Simulation summary

1. FeAl$_2$ in Fd$\bar{3}$m, double counting: fixed, bands: r2scan, kelvin: 600: r²SCAN+DMFT at 600 K with a fixed double counting minimum of the magnetic-ion character at the VBM and at the CBM (DMFT, 0 if gapless or if the gap is set by a wide band) 0.00 %, electronic heat capacity coefficient by DMFT 6.3 mJ/(mol K²)